| crystal | space group | theory | result |
|---|---|---|---|
| tetragonal CaCrS4 | I41/amd | PET-OMAD-S (machine-learned potential) | cell volume (24 atoms) 565.7 Å³ |
| monoclinic NbO2 | P21/c | PET-OMat-S (machine-learned potential) | cell volume (Z = 4) 147.3 Å³ |
| orthorhombic ordered Mg0.4Zn0.6Te | Imm2 | PBEsol | cell volume 599.7 Å³; number of atoms in the cell 20; volume per atom 29.99 Å³ |
| Rb2CdO2 | Pbcn | r²SCAN | cell volume (20 atoms) 423.6 Å³ |
| Zn2GaSc3O8 | Cm | SevenNet-l3i5 (machine-learned potential) | cell volume (28 atoms) 339.4 Å³; volume per atom 12.12 Å³ |
| monoclinic Ca9CdO10 | C2/m | r²SCAN | cell volume 547.2 Å³; number of atoms in the cell 40 |
| SnGe25Si14 | P-4 | r²SCAN | cell volume 882.0 Å³; number of formula units Z 1 |
| rhombohedral YTaRu4Sn2 | R-3m | r²SCAN | cell volume (hexagonal axes) 402.0 Å³; number of atoms in the cell 24; volume per atom 16.75 Å³ |
| hexagonal InYO2 | P63/mmc | rev-vdW-DF2 | cell volume (Z = 2) 135.2 Å³ |
| tetragonal MnGaN2 | I-42d | r²SCAN | cell volume 183.4 Å³; number of atoms in the cell 16; volume per atom 11.46 Å³ |
| monoclinic NaAg2CrCl6 | P21/c | r2SCAN+U | cell volume 437.0 Å³; number of formula units Z 2 |
| rhombohedral Mg2CdMoO6 | R3 | BEEF-vdW | cell volume (hexagonal axes, 30 atoms) 348.9 Å³ |